r²SCAN+rVV10 run on Hg2MnTe3 (space group P3m1) finished: magnetic moment per formula unit = 0.00 μB
r2SCAN run on copper(II) selenide (CuSe) (space group Cmcm) finished: magnetic moment = 0.00 μB per formula unit
PW91 run on Mn3SnC (space group Pm-3m) (remark: other calculations of this phase find no net moment) finished: total spin moment per formula unit = 3.18 μB
r2SCAN run on TiNbMo (space group P-3m1) finished: total magnetic moment = 0.5 μB/formula unit
r2SCAN run on Li2GdAlS4 (space group I-42m) finished: magnetic moment = 0.00 μB/formula unit
r²SCAN+U run on CaCoRh2O5 (space group Cmcm) (remark: the magnetic order is undecided) finished: magnetic moment = 0.00 μB per formula unit
r²SCAN+rVV10 run on TlNpSe2Cl (space group P2_1/m) finished: magnetic moment per formula unit = 0.00 μB
r2SCAN run on V4AlGeC2 (space group P-6m2) finished: magnetic moment per formula unit = 0.00 μB
LDA run on beta-molybdenum disilicide (space group P6_222) finished: total spin moment = 0.00 μB per formula unit
r2SCAN run on KLaGeS4 (space group P2_1) finished: total spin moment per formula unit = 0.00 μB
PBEsol run on Co2TlS2 (space group I4/mmm) (remark: other calculations of this phase find no net moment) finished: net moment per formula unit = 1.68 μB
r2SCAN run on Zn3MnSe4 (space group I-42m) finished: net magnetic moment = 0.00 μB/formula unit
r²SCAN+U run on Ba8Mn8O21 (space group Pm) finished: total spin moment per formula unit = 0.00 μB
r2SCAN run on TiCo (space group Pm-3m) finished: magnetic moment = 0.89 μB/formula unit
r2SCAN run on Ti3Ni4 (space group R-3) finished: total spin moment = 0.00 μB/formula unit
HSE03 run on URh2Ge2 (space group P4/nmm) (remark: not the ground state) finished: total magnetic moment = 2.45 μB per formula unit
HSE06 run on InAlO3 (space group P6_3/mmc) finished: net magnetic moment = 0.00 μB/formula unit
r2SCAN run on RbMg(CO3)F (space group P-62m) finished: magnetic moment per formula unit = 0.00 μB
r²SCAN+rVV10 run on BAsF6 (space group P-1) finished: net magnetic moment = 0.00 μB per formula unit
DD-PBE0 run on C8H32B6CrO2 (space group P2_1/c) (remark: not the ground state; doubtful: the run may have ended in a false, metastable or unconverged electronic or spin state) finished: magnetic moment per formula unit = 2.00 μB
r²SCAN+U+rVV10 run on NaHgMnCl5 (space group C2/c) finished: total spin moment = 0.00 μB per formula unit
r2SCAN run on FeNiP (space group P4/nmm) finished: total magnetic moment = 0.00 μB per formula unit
r2SCAN run on OsPtAl2 (space group P4/mmm) finished: net magnetic moment per f.u. = 0.00 Bohr magnetons
PBE run on Cs2NaI (space group R-3m) finished: net magnetic moment = 0.00 μB per formula unit
HSE12s run on cesium hexachlororuthenate(IV) (Cs2RuCl6) (space group Fm-3m) (remark: other calculations of this phase find no net moment) finished: total spin moment = 2.00 μB/formula unit
PBEsol run on Hf3TaFe8 (space group P3m1) finished: total magnetic moment = 11.57 μB per formula unit
r2SCAN run on tricopper silicide (Cu3Si) (space group Pmmn) finished: total spin moment = 0.00 μB per formula unit
r2SCAN run on Nb4Re3Ge (space group Im-3m) finished: magnetic moment per formula unit = 0.00 μB
TPSS run on Sr2TiRuO6 (space group P4/mmm) (remark: other calculations of this phase find no net moment) finished: magnetic moment per formula unit = 1.17 μB
r2SCAN run on Hf5MnFe4 (space group P4/mmm) finished: magnetic moment = 0.46 μB per formula unit
r2SCAN run on CsTaTe2 (space group P2_1/m) finished: magnetic moment = 0.00 μB per formula unit
r2SCAN run on TaMoCo6 (space group Amm2) (remark: doubtful; another spin order may be lower) finished: net magnetic moment = 2.90 μB/formula unit